We ran DFT (r2SCAN) on KNaCuP2O7 (space group P21/c, monoclinic) and found that its ratio of bulk modulus to shear modulus is 1.89, its longitudinal acoustic velocity is 4.90 km s⁻¹, its S-wave velocity VS is 2.73 km s⁻¹, its average sound speed v_avg is 3.04 km s⁻¹, its Debye temperature (ΘD) is 378 K and its κph,min is 1.0 W/mK.

We ran DFT (r2SCAN) on CuZn(SO4)2 (space group P21/c, monoclinic) and found that its ratio of bulk modulus to shear modulus is 1.81, its longitudinal acoustic velocity is 5.64 km s⁻¹, its S-wave velocity VS is 3.18 km s⁻¹, its average sound speed v_avg is 3.54 km s⁻¹, its Debye temperature (ΘD) is 467 K and its κph,min is 1.3 W/mK.

When Cs3Rb2TlCl6 (space group C2/m) is calculated with r2SCAN+rVV10, the ratio of bulk modulus to shear modulus is 2.54, the longitudinal acoustic velocity is 2.76 km s⁻¹, the S-wave velocity VS is 1.40 km s⁻¹, the average sound speed v_avg is 1.57 km s⁻¹, the Debye temperature (ΘD) is 140 K and the κph,min is 0.28 W/mK.

We ran DFT (r2SCAN) on Cs2GeP4O13 (space group P-1, triclinic) and found that its ratio of bulk modulus to shear modulus is 1.59, its longitudinal acoustic velocity is 4.08 km s⁻¹, its S-wave velocity VS is 2.39 km s⁻¹, its average sound speed v_avg is 2.65 km s⁻¹, its Debye temperature (ΘD) is 317 K and its κph,min is 0.80 W/mK.

When SrAl2As2 (space group R-3m, rhombohedral) is calculated with r2SCAN+rVV10, the ratio of bulk modulus to shear modulus is 1.47, the longitudinal acoustic velocity is 5.49 km s⁻¹, the S-wave velocity VS is 3.28 km s⁻¹, the average sound speed v_avg is 3.63 km s⁻¹, the Debye temperature (ΘD) is 371 K and the κph,min is 0.79 W/mK.

When MnTaVO6 (space group P-31c, trigonal) is calculated with r2SCAN+U, the ratio of bulk modulus to shear modulus is 2.00, the longitudinal acoustic velocity is 5.90 km s⁻¹, the S-wave velocity VS is 3.23 km s⁻¹, the average sound speed v_avg is 3.60 km s⁻¹, the Debye temperature (ΘD) is 480 K and the κph,min is 1.4 W/mK.

We ran DFT (r2SCAN) on TiNi4Cu3 (space group I4/mmm, tetragonal) (remark: metallic, and in good metals electrons carry most of the heat) and found that its ratio of bulk modulus to shear modulus is 2.74, its longitudinal acoustic velocity is 5.74 km s⁻¹, its S-wave velocity VS is 2.84 km s⁻¹, its average sound speed v_avg is 3.19 km s⁻¹, its Debye temperature (ΘD) is 423 K and its κph,min is 1.3 W/mK.

When alpha-lithium amide is calculated with DFT (r2SCAN), the ratio of bulk modulus to shear modulus is 1.74, the longitudinal acoustic velocity is 6.44 km s⁻¹, the S-wave velocity VS is 3.68 km s⁻¹, the average sound speed v_avg is 4.09 km s⁻¹, the Debye temperature (ΘD) is 613 K and the κph,min is 1.9 W/mK.

When Ca3SiO4Br2 (space group P-1, triclinic) is calculated with DFT (r2SCAN), the ratio of bulk modulus to shear modulus is 2.99, the longitudinal acoustic velocity is 4.77 km s⁻¹, the S-wave velocity VS is 2.30 km s⁻¹, the average sound speed v_avg is 2.58 km s⁻¹, the Debye temperature (ΘD) is 294 K and the κph,min is 0.76 W/mK.

We ran DFT (r2SCAN) on CaBiTeO6 (space group P-31c, trigonal) and found that its ratio of bulk modulus to shear modulus is 2.10, its longitudinal acoustic velocity is 4.98 km s⁻¹, its S-wave velocity VS is 2.69 km s⁻¹, its average sound speed v_avg is 3.00 km s⁻¹, its Debye temperature (ΘD) is 367 K and its κph,min is 0.98 W/mK.

When LaIrPN (space group P4/nmm, tetragonal) is calculated with DFT (r2SCAN) (remark: metallic, and in good metals electrons carry most of the heat), the ratio of bulk modulus to shear modulus is 1.82, the longitudinal acoustic velocity is 5.72 km s⁻¹, the S-wave velocity VS is 3.22 km s⁻¹, the average sound speed v_avg is 3.58 km s⁻¹, the Debye temperature (ΘD) is 424 K and the κph,min is 1.1 W/mK.

We ran DFT (r2SCAN) on Sc2RuCu2 (space group I4/mmm) (remark: metallic, and in good metals electrons carry most of the heat) and found that its ratio of bulk modulus to shear modulus is 2.09, its longitudinal acoustic velocity is 5.49 km s⁻¹, its S-wave velocity VS is 2.97 km s⁻¹, its average sound speed v_avg is 3.31 km s⁻¹, its Debye temperature (ΘD) is 395 K and its κph,min is 1.0 W/mK.

We ran r2SCAN+rVV10 on AuSeBr (space group Pnma, orthorhombic) and found that its ratio of bulk modulus to shear modulus is 2.49, its longitudinal acoustic velocity is 2.50 km s⁻¹, its S-wave velocity VS is 1.28 km s⁻¹, its average sound speed v_avg is 1.43 km s⁻¹, its Debye temperature (ΘD) is 144 K and its κph,min is 0.32 W/mK.

We ran DFT (r2SCAN) on Y4Zn3In (space group R-3m, rhombohedral) (remark: metallic, and in good metals electrons carry most of the heat) and found that its ratio of bulk modulus to shear modulus is 1.72, its longitudinal acoustic velocity is 4.42 km s⁻¹, its S-wave velocity VS is 2.53 km s⁻¹, its average sound speed v_avg is 2.81 km s⁻¹, its Debye temperature (ΘD) is 292 K and its κph,min is 0.64 W/mK.

We ran r2SCAN+rVV10 on C18H10F12I2N2 (space group P-1, triclinic) and found that its ratio of bulk modulus to shear modulus is 2.36, its longitudinal acoustic velocity is 3.03 km s⁻¹, its S-wave velocity VS is 1.58 km s⁻¹, its average sound speed v_avg is 1.77 km s⁻¹, its Debye temperature (ΘD) is 232 K and its κph,min is 0.67 W/mK.

We ran DFT (r2SCAN) on Sc2Al3Ge2 (space group C2/m, monoclinic) (remark: metallic, and in good metals electrons carry most of the heat) and found that its ratio of bulk modulus to shear modulus is 1.43, its longitudinal acoustic velocity is 6.52 km s⁻¹, its S-wave velocity VS is 3.92 km s⁻¹, its average sound speed v_avg is 4.34 km s⁻¹, its Debye temperature (ΘD) is 496 K and its κph,min is 1.2 W/mK.

When Ba2CuSi3 (space group Fddd, orthorhombic) is calculated with DFT (r2SCAN) (remark: metallic, and in good metals electrons carry most of the heat), the ratio of bulk modulus to shear modulus is 1.35, the longitudinal acoustic velocity is 5.01 km s⁻¹, the S-wave velocity VS is 3.05 km s⁻¹, the average sound speed v_avg is 3.37 km s⁻¹, the Debye temperature (ΘD) is 342 K and the κph,min is 0.72 W/mK.

When Hf3Co2Rh (space group P4/mmm, tetragonal) is calculated with DFT (r2SCAN) (remark: metallic, and in good metals electrons carry most of the heat), the ratio of bulk modulus to shear modulus is 2.27, the longitudinal acoustic velocity is 4.52 km s⁻¹, the S-wave velocity VS is 2.38 km s⁻¹, the average sound speed v_avg is 2.66 km s⁻¹, the Debye temperature (ΘD) is 312 K and the κph,min is 0.80 W/mK.

When SnGe3O8 (space group Immm) is calculated with DFT (r2SCAN), the ratio of bulk modulus to shear modulus is 1.87, the longitudinal acoustic velocity is 7.91 km s⁻¹, the S-wave velocity VS is 4.42 km s⁻¹, the average sound speed v_avg is 4.92 km s⁻¹, the Debye temperature (ΘD) is 680 K and the κph,min is 2.0 W/mK.

We ran DFT (r2SCAN) on BaMgAlGe2 (space group I-4m2, tetragonal) (remark: metallic, and in good metals electrons carry most of the heat) and found that its ratio of bulk modulus to shear modulus is 1.63, its longitudinal acoustic velocity is 4.31 km s⁻¹, its S-wave velocity VS is 2.50 km s⁻¹, its average sound speed v_avg is 2.78 km s⁻¹, its Debye temperature (ΘD) is 287 K and its κph,min is 0.62 W/mK.

When scandium oxyorthosilicate (space group I41/amd, tetragonal) is calculated with DFT (r2SCAN), the ratio of bulk modulus to shear modulus is 1.85, the longitudinal acoustic velocity is 9.62 km s⁻¹, the S-wave velocity VS is 5.39 km s⁻¹, the average sound speed v_avg is 6.00 km s⁻¹, the Debye temperature (ΘD) is 772 K and the κph,min is 2.1 W/mK.

We ran r2SCAN+rVV10 on La3HfBi5 (space group P63/mcm, hexagonal) (remark: metallic, and in good metals electrons carry most of the heat) and found that its ratio of bulk modulus to shear modulus is 1.85, its longitudinal acoustic velocity is 3.22 km s⁻¹, its S-wave velocity VS is 1.80 km s⁻¹, its average sound speed v_avg is 2.01 km s⁻¹, its Debye temperature (ΘD) is 192 K and its κph,min is 0.39 W/mK.

When zirconium(IV) nitride (space group R-3m, rhombohedral) is calculated with DFT (r2SCAN), the ratio of bulk modulus to shear modulus is 2.77, the longitudinal acoustic velocity is 7.07 km s⁻¹, the S-wave velocity VS is 3.49 km s⁻¹, the average sound speed v_avg is 3.92 km s⁻¹, the Debye temperature (ΘD) is 505 K and the κph,min is 1.5 W/mK.

We ran DFT (r2SCAN) on Ti2Pt2InBi (space group I-42d, tetragonal) and found that its ratio of bulk modulus to shear modulus is 2.72, its longitudinal acoustic velocity is 4.29 km s⁻¹, its S-wave velocity VS is 2.13 km s⁻¹, its average sound speed v_avg is 2.39 km s⁻¹, its Debye temperature (ΘD) is 260 K and its κph,min is 0.63 W/mK.

We ran DFT (r2SCAN) on Ca2SF2 (space group P-3m1, trigonal) and found that its ratio of bulk modulus to shear modulus is 1.70, its longitudinal acoustic velocity is 6.71 km s⁻¹, its S-wave velocity VS is 3.86 km s⁻¹, its average sound speed v_avg is 4.28 km s⁻¹, its Debye temperature (ΘD) is 493 K and its κph,min is 1.2 W/mK.

We ran r2SCAN+rVV10 on La3CSb (space group P63/mmc, hexagonal) (remark: metallic, and in good metals electrons carry most of the heat) and found that its ratio of bulk modulus to shear modulus is 1.83, its longitudinal acoustic velocity is 3.54 km s⁻¹, its S-wave velocity VS is 1.99 km s⁻¹, its average sound speed v_avg is 2.21 km s⁻¹, its Debye temperature (ΘD) is 219 K and its κph,min is 0.46 W/mK.

We ran r2SCAN+rVV10 on Ag2Te2Se (space group C2/m, monoclinic) (remark: metallic, and in good metals electrons carry most of the heat) and found that its ratio of bulk modulus to shear modulus is 8.86, its longitudinal acoustic velocity is 3.13 km s⁻¹, its S-wave velocity VS is 0.98 km s⁻¹, its average sound speed v_avg is 1.12 km s⁻¹, its Debye temperature (ΘD) is 113 K and its κph,min is 0.32 W/mK.

When Hf2Fe2RhIrAl2 (space group P-4m2) is calculated with DFT (r2SCAN), the ratio of bulk modulus to shear modulus is 1.67, the longitudinal acoustic velocity is 5.63 km s⁻¹, the S-wave velocity VS is 3.25 km s⁻¹, the average sound speed v_avg is 3.61 km s⁻¹, the Debye temperature (ΘD) is 441 K and the κph,min is 1.1 W/mK.

We ran r2SCAN+rVV10 on K4Re2OCl10 (space group I4/mmm, tetragonal) and found that its ratio of bulk modulus to shear modulus is 1.79, its longitudinal acoustic velocity is 3.21 km s⁻¹, its S-wave velocity VS is 1.81 km s⁻¹, its average sound speed v_avg is 2.02 km s⁻¹, its Debye temperature (ΘD) is 205 K and its κph,min is 0.44 W/mK.

When Hf3In4 (space group P4/mbm, tetragonal) is calculated with DFT (r2SCAN) (remark: metallic, and in good metals electrons carry most of the heat), the ratio of bulk modulus to shear modulus is 2.11, the longitudinal acoustic velocity is 3.74 km s⁻¹, the S-wave velocity VS is 2.01 km s⁻¹, the average sound speed v_avg is 2.25 km s⁻¹, the Debye temperature (ΘD) is 234 K and the κph,min is 0.53 W/mK.

When Fe4Pt5Au (space group P4/mmm, tetragonal) is calculated with DFT (r2SCAN) (remark: metallic, and in good metals electrons carry most of the heat), the ratio of bulk modulus to shear modulus is 3.16, the longitudinal acoustic velocity is 4.31 km s⁻¹, the S-wave velocity VS is 2.04 km s⁻¹, the average sound speed v_avg is 2.29 km s⁻¹, the Debye temperature (ΘD) is 280 K and the κph,min is 0.79 W/mK.

When TlHoS2 (space group R-3m, rhombohedral) is calculated with r2SCAN+rVV10, the ratio of bulk modulus to shear modulus is 1.74, the longitudinal acoustic velocity is 3.67 km s⁻¹, the S-wave velocity VS is 2.10 km s⁻¹, the average sound speed v_avg is 2.33 km s⁻¹, the Debye temperature (ΘD) is 236 K and the κph,min is 0.51 W/mK.